Formula & Space group & System & Theory & Result \\
\hline
Zr3PN & Cmcm & - & r²SCAN & elastic modulus c11 311 GPa; elastic modulus c12 123 GPa; elastic modulus c13 114 GPa; elastic modulus c22 251 GPa; elastic modulus c23 118 GPa; elastic modulus c33 353 GPa \\
Ca3Hg & Pnma & (111) surface & r²SCAN & electron work function 2.76 eV \\